{"formula": "MgCuGa", "sg": "Imma", "xc": "DFT-r2SCAN", "real relative permittivity (n² − k²) at 633 nm": -22, "imaginary part of the dielectric constant at a wavelength of 633 nm": 25}
{"formula": "Zn₃Au₅Y₂", "sg": "Cmc2₁", "xc": "DFT-r2SCAN", "maximum ρλ over the transport axes [×10⁻¹⁶ Ω m²]": 44.9}